Simulation summary

Ba4Pt3Au (Pmm2) was studied in DFT-r2SCAN, where its minimum platinum–gold bond distance d_min equals 2.92 Å, its closest Pt–Pt contact distance equals 3.02 Å and its minimum barium–platinum bond distance d_min equals 3.21 Å.

Within PBEsol+D3, CsSeO4 (P-1) is found to have a calculated smallest valence-to-conduction band gap at the same k-point of 3.431 eV.

Within r²SCAN+U, monoclinic MgO7P2V (C2, #5) is found to have an energy above hull (E_hull) of 19 meV/atom and a calculated density of 3.44 g/cc.

monoclinic C18H14O2N4 (C2/c, #15) was studied in r²SCAN+D4, where its calculated density equals 1.45 g/cc and its E_compound − E_competing phases equals 211 meV/atom.

rhombohedral ordered Ga0.625Al0.375As (R3m, #160) (R3m ordered phase, 25% dissimilar pairs) was studied in WC (remark: doubtful: it includes the strain energy of another functional's geometry), where its energy per atom referenced to the R3m-ordered phase with 38% unlike pairs equals 0.010 meV/atom.

NaAlSeS (I212121) was studied in DFT-r2SCAN, where its heat of formation equals -1.3 eV atom⁻¹.

Within DFT-r2SCAN, cubic Mg6MnSe8 (Fm-3m, #225) is found to have a DOS effective mass md* of the conduction band of 0.65 m_e, an effective density of states at the conduction band edge at 300 K of 1.3e+19 per cm³, an E(next same-spin CB) − E(lowest CB) of 0.44 eV, a hole eff. mass of 1.2 m_e, a DOS effective mass m*_DOS (holes) of 4.1 m_e and an effective density of states for holes at T = 300 K of 2.1e+20 per cm³.

Ba2AlGe3 (Pmm2) was studied in DFT-r2SCAN, where its number of 5p electrons per barium atom in filled states equals 6.0, its centre of gravity of the occupied Ba 5p states with respect to the Fermi energy equals -13.84 eV, its number of 3p electrons per aluminum atom in filled states equals 2.4, its centre of gravity of the occupied Al 3p states with respect to the Fermi energy equals -3.27 eV, its number of 4s electrons per germanium atom in filled states equals 1.4 and its centre of gravity of the occupied Ge 4s states with respect to the Fermi energy equals -8.88 eV.

Within r²SCAN+rVV10 with HSE06 band edges, a film of cubic MgTe2(110) on tetragonal Ga2AsP(100) [zincblende (110)] is found to have a valence band offset Ev(MgTe2) − Ev(Ga2AsP) of -0.29 eV and a conduction band offset Ec(MgTe2) − Ec(Ga2AsP) of -0.31 eV.

Within DFT-r2SCAN, the 99Ru Mössbauer parameters of rhombohedral La3Ni7Ru2 (R-3m, #166) is found to have a Ru isomer shift relative to Ru metal of -0.18 mm/s, a quadrupole coupling eQV_zz at the Ru site of -0.19 mm/s, a Vzz(Ru) of -2.43 ×10²¹ V/m² and an asymmetry parameter of the electric field gradient at Ru of 0.00.

C14H8N6S2 (P-1) was studied in r²SCAN+rVV10, where its energy above hull (E_hull) equals 266 meV/atom, its E_coh equals 5.27 eV atom⁻¹ and its calculated density equals 1.68 g/cc.

Within DFT-r2SCAN, triclinic Cu4NiS7Si2 (P1, #1) is found to have a largest on-site spin moment (sphere-integrated) of 1.25 μB.

orthorhombic CaSiSr (Pnma, #62) was studied in r²SCAN+rVV10, where its calculated density equals 2.88 g/cc, its E_compound − E_competing phases equals -20 meV/atom and its E_coh equals 3.56 eV atom⁻¹.

Within DFT-r2SCAN, trigonal ordered Mg0.25Cd0.75Se0.25Te0.75 (P3m1, #156) (-1.2% isotropic strain within the (0001) plane) is found to have a mean atomic volume of 33 Å^3/atom.

Within DFT-r2SCAN, CaPd2Ga2 (P4/nmm) is found to have an optical absorption per unit volume of a small spherical particle in water between 400 and 700 nm of 32 μm²/μm³ and an optical absorption per unit volume of a small spherical particle in water between 700 and 1350 nm of 3.7 μm²/μm³.

Within r²SCAN+rVV10, monoclinic Cl4MgRbTl (P2_1/m, #11) is found to have a Vzz(Mg) of -0.34 ×10²¹ V/m², an asymmetry parameter of the electric field gradient at Mg of 0.42, a magnitude of e²qQ/h at the Mg site of 1.62 MHz and a highest-frequency Mg NQR line of 0.472 MHz.